Simulation summary

[r2SCAN] tetragonal Au₂CuAl (P4/mmm): mean interband ε2 from 800 to 2500 nm = 15
[r2SCAN] rhombohedral lithium ytterbium sulfide (LiYbS₂) (R3̄m): states at the Fermi level per eV per atom of its element (Yb 5d) = 0.011, states at the Fermi level per eV per atom of its element (Yb 4f) = 1.32, states at the Fermi level per eV per atom of its element (S 3p) = 0.20
[r2SCAN] tetragonal HfVAl₆ (P4/mmm): colour CIELAB (L*) = 79, colour CIELAB (a*) = -4, colour CIELAB (b*) = 0.00, colour CIELAB (C*) = 4
[r²SCAN+rVV10 with HSE06 band edges] tetragonal ordered Sr₀.₅Ca₀.₅Se (P4/nmm), Ca antisite on the Sr site (Ca_Sr), in the growth limit that most favours this defect: formation energy with Fermi level in mid gap = -0.02 eV
[r²SCAN+rVV10] monoclinic Ra₂VSe₄ (P2₁/m): formation energy = -1.69 eV per atom
[r2SCAN] orthorhombic ordered Zr₁.₅Ti₀.₅Pd (Cmmm): calculated band gap = 0.00 eV
[r2SCAN] trigonal W₂RuNi₂Si₄ (P3m1): elastic constant C33 = 292.1 GPa, elastic constant C44 = 77.27 GPa, Poisson's ratio (Hill average) = 0.332, longitudinal speed of sound in a polycrystal = 5.793 km/s, transverse speed of sound in a polycrystal = 2.906 km/s, elastic Debye temperature = 396.1 K
[r2SCAN] monoclinic K₂NaAgF₄ (P2/m): mean electron effective mass = 0.62 electron masses
[r²SCAN+D3(BJ)] monoclinic C₃HClTe₃ (P2₁/c), under 4 GPa: volume = 19.3 Å³ per atom
[r2SCAN] tetragonal Fe₂Rh₃Zn (P4/mmm): elastic constant (C11) = 315 GPa, elastic constant (C12) = 164 GPa, elastic constant (C13) = 155 GPa, elastic constant (C33) = 312 GPa, elastic constant (C44) = 119 GPa, elastic constant (C66) = 127 GPa
[r²SCAN+U] triclinic Na₂LiNi₃O₆ (P1̄): electron mass (at 3° from [1−11]) = 1.1 m_e, electron mass (at 26° from [1−1−1]) = 2.6 m_e, electron mass (at 19° from [110]) = 12 m_e
[PBEsol] tetragonal Hf₃SnO₈ (P4̄m2): calculated smallest direct gap = 2.595 eV
[r2SCAN] tetragonal BaAu₂SnSi (P4/nmm): states at Fermi level with spin-orbit coupling = 0.40 per eV per atom
[HSE06] orthorhombic ordered Sr₀.₅Ca₁.₅Sn (Pmc2₁), (010) slab, outermost layer Ca, subsurface Sn, from the bulk band edges: surface ionization energy = 2.94 eV
[r²SCAN+rVV10] triclinic CdAlCl₄ (P1̄): formation energy = -1.58 eV per atom
[r²SCAN+rVV10] tetragonal MnAl₂Te₄ (I4̄), T = 300 K: frequency below which heat is carried in 100 nm grains (50%) = 40 cm-1, frequency below which heat is carried in 100 nm grains (90%) = 81 cm-1